| Compound | Space group | System | Functional | Remark | Result |
|---|---|---|---|---|---|
| trigonal Ge<sub>4</sub>Te<sub>3</sub>I<sub>2</sub> | P-3m1, trigonal | - | r2SCAN+D4 | - | magnetic moment 0.00 μB/atom |
| hexagonal RbBaBi | P6<sub>3</sub>/mmc, hexagonal | - | r2SCAN+rVV10 | - | E<sub>form</sub> -0.93 eV atom⁻¹ |
| zinc blende ZnS | - | +1% equibiaxial strain in (001) | DFT (PBEsol) | doubtful | average in-plane stress (tensile positive) 0.679 GPa |
| TaSiSb | P4/nmm | - | rev-vdW-DF2 | - | crystal density 10.00 g/cm3; electronic DOS g(E<sub>F</sub>) 0.233 per eV per atom |
| TiNbC2 | I41/amd | - | r2SCAN meta-GGA | - | atomic volume 10.7 Å3/atom |
| YAuSi | P-6m2 | - | phonons alone in r2SCAN, at 300 K | - | r2SCAN electron mean free path at room temperature 5.6 nm |
| orthorhombic Ir<sub>3</sub>Si | Pnma, orthorhombic | - | r2SCAN meta-GGA | - | calculated bandgap 0.00 eV |
| Li4FeO5 | P-1 | - | r2SCAN+U | - | crystal density 3.26 g/cm3; signed distance to the hull of all other phases (positive above) 67 meV per atom |
| tetragonal TiNbRu<sub>2</sub> | P4/mmm, tetragonal | - | SevenNet-l3i5 (machine-learned potential) | - | E<sub>form</sub> -0.49 eV atom⁻¹ |
| hexagonal ZnSnS<sub>2</sub> | P-6m2, hexagonal | - | HSE06@PBE | - | calculated direct band gap 1.342 eV |
| SnSiS4 | P2/m | - | PBE+D3(BJ) | - | atomic volume 20.2 Å3/atom |
| monoclinic ZnFeO<sub>2</sub> | C2/m, monoclinic | - | r2SCAN+U | - | crystal density 6.33 g/cm3 |
| trigonal Ba<sub>2</sub>MgF<sub>6</sub> | P-3m1, trigonal | - | HSE06 hybrid DFT | - | E<sub>form</sub> -3.89 eV atom⁻¹ |
| cubic Mg<sub>2</sub>PtCu | Fm-3m, cubic | - | DFT (PBEsol) | - | magnetic moment 0.00 μB/atom |
| orthorhombic Ba<sub>4</sub>Zr<sub>5</sub>O<sub>14</sub> | Cmmm, orthorhombic | - | r2SCAN meta-GGA | - | crystal density 6.03 g/cm3; signed distance to the hull of all other phases (positive above) 33 meV per atom; cohesive energy per atom 6.90 eV atom⁻¹ |
| rhombohedral V<sub>3</sub>N<sub>2</sub> | R-3c, rhombohedral | - | r2SCAN meta-GGA | - | crystal density 6.18 g/cm3; signed distance to the hull of all other phases (positive above) 47 meV per atom; cohesive energy per atom 5.87 eV atom⁻¹; electronic DOS g(E<sub>F</sub>) 0.70 per eV per atom |